Computed values

SrSn₂Bi in P4/mmm by DFT (r2SCAN) -> unit cell volume 119.6 Å³, number of formula units Z 1, volume per atom 29.91 Å³
Sr₂HfO₄ in P4₂/ncm by r2SCAN0 -> cell volume (28 atoms) 421.4 Å³
Ni2In3 in P-3m1 by DFT-PBEsol -> cell volume V (Z = 1) 86.62 Å³
PdIrTe₃ in Cmc2₁ by DFT-PBEsol -> unit cell volume (20 atoms) 456.6 Å³
Pt by BLYP -> cell volume V (4 atoms) 66.63 Å³
Zr₄CN₂ in I-4m2 by rev-vdW-DF2 -> unit cell volume 197.5 Å³, number of formula units Z 2
NbNi₃ in Pm-3n by PET-OMAD-S (machine-learned potential) -> unit cell volume 97.56 Å³, number of formula units Z 2, volume per atom 12.20 Å³
wurtzite BP in P6₃mc by WC -> volume of the unit cell 47.28 Å³, number of formula units Z 2
Ga2SnCl8 in C2/m by optB86b-vdW -> volume of the unit cell 626.6 Å³, number of formula units Z 2
Ag by DFT-PBEsol -> volume of the unit cell 66.59 Å³, number of atoms in the cell 4
CrS2 in R3m by rVV10 -> unit-cell volume (hexagonal axes) 149.9 Å³, number of formula units Z 3, volume per atom 16.66 Å³
Fe₂CuAl₃ in P4/mmm by SevenNet-0 (machine-learned potential) -> cell volume 72.77 Å³, number of formula units Z 1, volume per atom 12.13 Å³